HfTaW2O8 (P-1) was studied in DFT-PBEsol, where its volume of the unit cell equals 138.9 Å³, its number of formula units Z equals 1 and its volume per atom equals 11.57 Å³.
NbAg3 (P4/nmm) was studied in DFT-PBEsol (remark: doubtful: two programs disagree under PBEsol), where its volume of the unit cell (8 atoms) equals 137.2 Å³.